{"formula": "Fe3 Ge1 Zr8", "sg": "No. 89", "xc": "PBEsol", "remark": "another spin order may be lower", "magnetic moment per formula unit [μB]": 1.09}
{"formula": "Ga2 Nd1 Ni1", "sg": "No. 65", "xc": "BEEF-vdW", "remark": "4f moments left out", "magnetic moment per formula unit [μB]": 0.00}
{"formula": "O8 Ta2 Ti1 Y1", "sg": "No. 5", "xc": "PBE0+D3(BJ)", "remark": "another spin order may be lower", "magnetic moment per formula unit [μB]": 1.00}
{"formula": "FeTe (ferrous telluride)", "sg": "No. 194", "xc": "r2SCAN+SOC", "remark": "other calculations of this phase find no net moment", "magnetic moment per formula unit [μB]": 2.80}
{"formula": "Mn2CoGa3", "sg": "P4/mmm", "xc": "r2SCAN", "magnetic moment per formula unit [μB]": 0.00}
{"formula": "ZrTiH2", "sg": "Pmmm", "xc": "r2SCAN", "magnetic moment per formula unit [μB]": 0.00}
{"formula": "Hf1 O6 Ru1 Sr2", "sg": "No. 87", "xc": "LDA", "magnetic moment per formula unit [μB]": 2.00}
{"formula": "Ga3 Ge1 Ni2", "sg": "No. 227", "xc": "PBE", "magnetic moment per formula unit [μB]": 0.00}
{"formula": "Cu1 Ga1 U1", "sg": "No. 194", "xc": "r2SCAN", "magnetic moment per formula unit [μB]": 0.00}
{"formula": "Co3 Fe1 La4 N4 Sn4", "sg": "No. 121", "xc": "PBEsol", "remark": "another spin order may be lower", "magnetic moment per formula unit [μB]": 3.28}
{"formula": "ReNb2S2Se4", "sg": "P3m1", "xc": "r2SCAN", "remark": "another spin order may be lower", "magnetic moment per formula unit [μB]": 1.04}
{"formula": "As7 Ca8 F8 Ge1 Mg8 O32", "sg": "No. 5", "xc": "r2SCANh", "remark": "the magnetic order is undecided", "magnetic moment per formula unit [μB]": 1.00}